Within PBEsol, monoclinic InAlSTe (Pm) (-1% equibiaxial strain in (001)) is found to have a d_max from Al to its first coordination shell of 2.727 Å and a strain perpendicular to the (001) plane of 0.507 %.
monoclinic In₄AlSb₃P₂ (Cm) (-0.5% equibiaxial strain in (001)) was studied in r2SCAN, where its d_max from Al to its first coordination shell equals 2.679 Å and its strain perpendicular to the (001) plane equals 0.481 %.